PBEsol predicts that CeCrN2 [Pnma] has a magnetic moment per formula unit of 0.00 μB.
r2SCAN+rVV10 predicts that Cs₃PbU₃Se₈ [R3̄m] has a magnetic moment per formula unit of 7.00 μB.
r2SCAN gives Re5CN2 [P63/mmc] a magnetic moment per formula unit of 0.00 μB.
r2SCAN gives Au₂NiAl [P4mm] a magnetic moment per formula unit of 0.00 μB.
PBE predicts that CaNiSi₂ [Cmcm] has a magnetic moment per formula unit of 0.00 μB.
HSE06 gives Cs₃NaW₂O₈ [P3̄m1] a magnetic moment per formula unit of 0.00 μB.
PBE gives La₆V₂₃C [Fm3̄m] a magnetic moment per formula unit of 0.00 μB.
r2SCANh gives Cu₈HgCd₁₅In₇BS₃₂ [P1] a magnetic moment per formula unit of 0.00 μB.
r2SCAN+rVV10 predicts that ThAs₂ [I4/mmm] has a magnetic moment per formula unit of 0.00 μB.
r2SCAN+rVV10 predicts that LaCrCl₂F₄ [I4/mmm] (remark: another spin order may be lower) has a magnetic moment per formula unit of 3.00 μB.
r2SCAN+rVV10 predicts that KSr2Ir [R-3m] has a magnetic moment per formula unit of 0.00 μB.
PBEsol gives Na₂Ti₂Sb₂O [I4/mmm] a magnetic moment per formula unit of 0.00 μB.
r2SCAN+rVV10 predicts that Dy3BeZrS7 [P63] (remark: 4f moments left out) has a magnetic moment per formula unit of 0.00 μB.
r2SCAN gives Ti₅Sn₃Si [P6₃/mcm] a magnetic moment per formula unit of 0.00 μB.
r2SCAN+rVV10 predicts that Ag₂ZnSiTe₄ [I4̄] has a magnetic moment per formula unit of 0.00 μB.
r2SCAN gives KInI₂ [R3̄m] a magnetic moment per formula unit of 0.00 μB.
r2SCAN gives Hf2RuIr [Fm-3m] a magnetic moment per formula unit of 0.7 μB.
r2SCAN+U predicts that chalcocyanite (CuSO₄) (remark: in its own antiferromagnetic order) has a magnetic moment per formula unit of 0.00 μB.
HSE06 gives GaAlN₂ [Pna2₁] a magnetic moment per formula unit of 0.00 μB.
r2SCAN+rVV10 gives AuCl [Cmme] a magnetic moment per formula unit of 0.00 μB.
r2SCAN gives La₃NiSe₄ [I4̄2d] a magnetic moment per formula unit of 0.00 μB.
r2SCAN gives Ca₃Mg₂Ni₁₃ [R3̄m] a magnetic moment per formula unit of 4.48 μB.
TPSS predicts that BaFeZnF₆ [P312] (remark: another spin order may be lower) has a magnetic moment per formula unit of 4.00 μB.
PBE gives Fe₂MnNiB₄ [Pm] (remark: another spin order may be lower) a magnetic moment per formula unit of 3.36 μB.
r2SCAN gives Na₃Eu(PO₄)₂ [C2/m] a magnetic moment per formula unit of 0.00 μB.
PBEsol+U predicts that CeSeCl [P4/nmm] (remark: another spin order may be lower) has a magnetic moment per formula unit of 1.00 μB.
r2SCAN predicts that Li11Pt5 [Pm-3m] has a magnetic moment per formula unit of 0.00 μB.
r2SCAN gives LaAl2 [I41/amd] a magnetic moment per formula unit of 0.00 μB.
r2SCAN predicts that Ag₂HgGeSeS₃ [Cm] has a magnetic moment per formula unit of 0.00 μB.
AM05 gives Heusler MnFe₂Al (remark: other calculations of this phase find no net moment) a magnetic moment per formula unit of 2.03 μB.
r2SCAN gives Al5O6(BO3) [Cmc21] a magnetic moment per formula unit of 0.00 μB.
HSE06 gives Ba2NbMoO6 [P63/mmc] a magnetic moment per formula unit of 0.00 μB.